At the r2SCAN+rVV10 level, La3AlO (Pm-3m, No. 221) shows a G of 42.3 GPa, a Young's modulus of elasticity of 106 GPa, a ν of 0.26, a density ρ of 6.04 g/cm^3, a bulk modulus −V(∂P/∂V) of 73.0 GPa and a universal anisotropy factor AU of 0.06.
According to DFT-r2SCAN, NaBaPdH3 (P63/mmc) has a G of 13.5 GPa, a Young's modulus of elasticity of 36.3 GPa, a ν of 0.34, a density ρ of 4.64 g/cm^3, a bulk modulus −V(∂P/∂V) of 38.4 GPa and a universal anisotropy factor AU of 5.8.
At the r2SCAN+rVV10 level, TmAgTe2 (P-42_1m, No. 113) shows a G of 25 GPa and a Young's modulus of elasticity of 64 GPa.
At the DFT-r2SCAN level, ZrTi3Mn6Si2 (P3m1) shows a G of 99 GPa and a Young's modulus of elasticity of 225 GPa.
According to DFT-r2SCAN, Ti8CN2 (C2/m) has a G of 81.9 GPa, a Young's modulus of elasticity of 210 GPa, a ν of 0.28, a density ρ of 4.69 g/cm^3 and a bulk modulus −V(∂P/∂V) of 161 GPa.
According to DFT-r2SCAN, Mn2InW3Se8 (Cm, No. 8) has a G of 31 GPa and a Young's modulus of elasticity of 82 GPa.
According to DFT-r2SCAN, Zr2CoNi6 (C2/m, No. 12) has a G of 75.6 GPa, a Young's modulus of elasticity of 200 GPa, a ν of 0.32, a density ρ of 8.62 g/cm^3, a bulk modulus −V(∂P/∂V) of 188 GPa and a universal anisotropy factor AU of 0.52.
According to DFT-r2SCAN, Sn2GeO6 (P321) has a G of 108 GPa and a Young's modulus of elasticity of 277 GPa.
At the DFT-r2SCAN level, ordered Ta0.5Nb0.5Au2 (Cmmm, No. 65) shows a G of 51.8 GPa, a Young's modulus of elasticity of 141 GPa, a ν of 0.37, a density ρ of 16.8 g/cm^3, a bulk modulus −V(∂P/∂V) of 176 GPa and a universal anisotropy factor AU of 0.36.
According to DFT-r2SCAN, Ba2Zn2(PO4)2(TeO3) (P2_1/c, No. 14) has a G of 25.9 GPa, a Young's modulus of elasticity of 67.0 GPa, a ν of 0.29, a density ρ of 4.79 g/cm^3, a bulk modulus −V(∂P/∂V) of 52.7 GPa and a universal anisotropy factor AU of 0.42.
According to DFT-r2SCAN, MnPdAs (P-62m) has a G of 18.0 GPa, a Young's modulus of elasticity of 51.4 GPa, a ν of 0.43, a density ρ of 8.10 g/cm^3, a bulk modulus −V(∂P/∂V) of 118 GPa and a universal anisotropy factor AU of 0.68.
According to r2SCAN+U, Mn6OF11 (C2) has a G of 32.5 GPa, a Young's modulus of elasticity of 88.3 GPa, a ν of 0.36, a density ρ of 4.01 g/cm^3, a bulk modulus −V(∂P/∂V) of 102 GPa and a universal anisotropy factor AU of 2.4.
According to DFT-r2SCAN, Ti3MoN4 (Pm-3m, No. 221) has a G of 167 GPa and a Young's modulus of elasticity of 425 GPa.
According to DFT-r2SCAN, YRh3Sn2 (P6mm, No. 183) has a G of 69.5 GPa, a Young's modulus of elasticity of 178 GPa, a ν of 0.28, a density ρ of 8.95 g/cm^3, a bulk modulus −V(∂P/∂V) of 133 GPa and a universal anisotropy factor AU of 0.07.
At the DFT-r2SCAN level, Sc3CoGa5 (Amm2, No. 38) shows a G of 64 GPa and a Young's modulus of elasticity of 157 GPa.
At the r2SCAN+U level, Zn2CoTeO6 (C2/c, No. 15) shows a G of 54.3 GPa, a Young's modulus of elasticity of 146 GPa, a ν of 0.34, a density ρ of 5.97 g/cm^3, a bulk modulus −V(∂P/∂V) of 153 GPa and a universal anisotropy factor AU of 0.80.
At the DFT-r2SCAN level, ScRuPdGa (F-43m, No. 216) shows a G of 75.7 GPa, a Young's modulus of elasticity of 197 GPa, a ν of 0.30, a density ρ of 8.85 g/cm^3, a bulk modulus −V(∂P/∂V) of 168 GPa and a universal anisotropy factor AU of 0.09.
According to DFT-r2SCAN, ScPd4Au3 (I4/mmm, No. 139) has a G of 47.1 GPa, a Young's modulus of elasticity of 129 GPa, a ν of 0.37, a density ρ of 13.5 g/cm^3, a bulk modulus −V(∂P/∂V) of 160 GPa and a universal anisotropy factor AU of 1.1.
According to DFT-r2SCAN, Y2AuAl (Amm2, No. 38) has a G of 34.6 GPa, a Young's modulus of elasticity of 90.0 GPa, a ν of 0.30, a density ρ of 6.85 g/cm^3, a bulk modulus −V(∂P/∂V) of 74.3 GPa and a universal anisotropy factor AU of 1.6.
According to DFT-r2SCAN, SbP3O9 (Cc, No. 9) has a G of 21 GPa and a Young's modulus of elasticity of 55 GPa.
According to DFT-r2SCAN, ordered Ge0.75Si0.25O2 (P3_221, No. 154) has a G of 31 GPa and a Young's modulus of elasticity of 75 GPa.
According to DFT-r2SCAN, LaY2GaC (P4/mmm, No. 123) has a G of 54.7 GPa, a Young's modulus of elasticity of 131 GPa, a ν of 0.19, a density ρ of 5.36 g/cm^3, a bulk modulus −V(∂P/∂V) of 71.0 GPa and a universal anisotropy factor AU of 0.16.
At the DFT-r2SCAN level, La7Sb (Fm-3m) shows a G of 20.7 GPa, a Young's modulus of elasticity of 51.4 GPa, a ν of 0.24, a density ρ of 6.81 g/cm^3, a bulk modulus −V(∂P/∂V) of 33.2 GPa and a universal anisotropy factor AU of 0.34.
According to DFT-r2SCAN, La3Co2Ge4 (C2/m) has a G of 45.2 GPa, a Young's modulus of elasticity of 113 GPa, a ν of 0.25, a density ρ of 7.06 g/cm^3, a bulk modulus −V(∂P/∂V) of 73.8 GPa and a universal anisotropy factor AU of 0.47.